First-principles data

TiVMoPt (F-43m)
functional: DFT-r2SCAN
mean Bader charge (Ti): 1.41 e
mean Bader charge (V): 1.01 e
mean Bader charge (Mo): -0.40 e
mean Bader charge (Pt): -2.01 e

VAl (Cm)
functional: AM05
remark: doubtful: it includes the strain energy of another functional's geometry
formation energy: -0.19 eV per atom

Mg₆PdO₈ (Fm-3m)
functional: r2SCAN with spin–orbit coupling
valence spin splitting: 0.00 meV
valence spin splitting coefficient α: 0.00 eV Å
conduction spin splitting: 0.00 meV
conduction spin splitting coefficient α: 0.00 eV Å

BaCaSn₂Te₄ (P2/m)
functional: DFT-PBEsol
transverse speed of sound in a polycrystal: 1.974 km/s
elastic Debye temperature: 201.6 K

LiZnN(110) [F-43m] with a HfS₃(001) [P2₁/m] overlayer
functional: r2SCAN+rVV10
work of separation: 0.90 J/m²
shortest distance across: 2.63 Å

Cu₂In₂Se₃S (C2)
functional: r2SCAN+rVV10
shear modulus: 24 GPa
Young's modulus: 64 GPa

Li₅MgZnAs₃ (Cm)
functional: DFT-r2SCAN
density: 3.41 g/cm³
energy above competing phases: 11 meV/atom
cohesive energy: 2.74 eV/atom

ReOF₄(100) surface (C2/c), outermost layer a half layer of F, subsurface F, 2 F, Re, OF, Re and OF, from the bulk band edges
functional: DFT-HSE06
surface electron affinity: 5.54 eV

Ca₂AgBiTe₄ (P2/m)
functional: r2SCAN+rVV10
volume: 30.9 Å³ per atom

SiBr3 (C2/m)
functional: r2SCAN+rVV10
bulk modulus: 9 GPa

Ta5Nb2Fe (Pbam)
functional: DFT-r2SCAN
sizes of spin moments (with spin-orbit coupling, Nb): 0.19 μB
sizes of spin moments (with spin-orbit coupling, Fe): 1.85 μB
net spin moment (with spin-orbit coupling): 0.24 μB per formula unit

Sr₂Ir₃AgSn₄ (P-4m2), neutral tin-site vacancy (V_{Sn}) (site 2 of 3), 30-site supercell, all Δμ = 0 relative to the elemental phases
functional: DFT-r2SCAN
formation energy: 2.73 eV

Rb₂GdTbS₄ (P-3m1)
functional: r2SCAN+rVV10
remark: 4f levels left out
energy above hull: 1 meV/atom
density: 4.67 g/cm³
net moment without the 4f moments of Tb: 0.00 μB per formula unit

VMo₂ (I4/mmm)
functional: DFT-r2SCAN
mean Bader charge (V): 0.68 e
mean Bader charge (Mo): -0.34 e

Mg2NF (I41/amd)
functional: DFT-r2SCAN
bulk over shear modulus: 1.44
longitudinal sound speed: 8.39 km/s
transverse sound speed: 5.04 km/s
mean sound speed: 5.58 km/s
Debye temperature: 748 K
minimum lattice thermal conductivity: 2.1 W/(m K)

SrYBS₄(001) surface (P2₁/m), outermost layer Sr, subsurface S
functional: DFT-r2SCAN
tensile surface stress averaged over directions: 0.5 N/m

Li₂SrS₂ (P-3m1)
functional: G0W0+BSE
binding energy of the lowest direct exciton: 0.671 eV
energy of the lowest bright exciton: 5.090 eV
refractive index at 589 nm with excitons: 2.126

AgSn2Se4 (I-4)
functional: r2SCAN+rVV10
states at the Fermi level: 0.34 per eV per atom

Y6C2Te3Se (C2/m)
functional: DFT-r2SCAN
states at Fermi level with spin-orbit coupling: 0.40 per eV per atom

Np₂O₂BrCl (P4mm)
functional: DFT-r2SCAN
nearest neighbours (Np–O): 2.35 Å
nearest neighbours (Np–Cl): 3.13 Å
nearest neighbours (Np–Br): 3.21 Å

bixbyite In₂O₃, yttrium-on-indium substitution (Y_{In}) (site 2 of 2), 1 of 16 replaced
functional: DFT-HSE06
calculated widest gap near the Fermi level: 2.746 eV
calculated gap between filled and empty levels: 2.746 eV
observed: undoped In2O3 (Ia-3): band gap 2.8 eV (indirect)

Fr2RaZn3F12 (R-3m)
functional: DFT-r2SCAN
plasma frequency: 0.98 eV
rms Fermi velocity: 1.66 ×10⁵ m/s
resistivity times mean free path: 87.5 ×10⁻¹⁶ Ω m²
lowest plasma frequency: 0.18 eV
highest plasma frequency: 1.20 eV
resistivity times mean free path along best axis: 59.1 ×10⁻¹⁶ Ω m²

PuRh₃ (Pm-3m)
functional: DFT-r2SCAN
largest atomic moment: 4.03 μB
magnetisation: 0.00 T
size of the spin polarisation at Fermi level: 0.00 %
lead of parallel spins over the best other order: -10 meV per magnetic atom

ordered Hf₀.₅Zr₀.₅N (P6₃/mmc)
functional: DFT-r2SCAN
remark: may be too low, without LO-TO splitting
highest phonon frequency: 588 cm-1

LuOsB₄ (Pbam)
functional: DFT-r2SCAN
nearest neighbours (B–B): 1.72 Å
nearest neighbours (Os–B): 2.23 Å
nearest neighbours (Lu–B): 2.60 Å

TlBa₄Bi₃O₁₂ (C2/m)
functional: DFT-r2SCAN
permittivity at 633 nm (ε1): 2.3
permittivity at 633 nm (ε2): 2.2

Sr₅In₃ (I4/mcm), neutral strontium-site vacancy (V_{Sr}), 4c site (0, 0, 0), under Sr-rich conditions
functional: DFT-r2SCAN
unrelaxed formation energy: 1.73 eV

Mn₅Co₄Ru (P4/mmm)
functional: DFT-r2SCAN
magnetic moment: 1.95 μB per atom

SrZnSn(PO₄)₂ (P-1), aluminum-on-zinc substitution (Al_{Zn}), at the allowed chemical potentials that minimize its formation energy
functional: r2SCAN with HSE06 band edges
formation energy with Fermi level in mid gap: 0.69 eV

zircon-type GdVO₄
functional: r2SCAN+U with independent particles and r2SCAN+U's gap, at 589 nm
birefringence at 589 nm, if that lies below the direct gap: 0.209
refractive index at 589 nm, if that lies below the direct gap: 2.25

V₈Co(5-1-43) surface (R-3)
functional: DFT-r2SCAN
surface energy: 2.80 J/m²

Mg2Cd2SeS3 (Imm2)
functional: DFT-PBEsol
volume: 19.3 Å³ per atom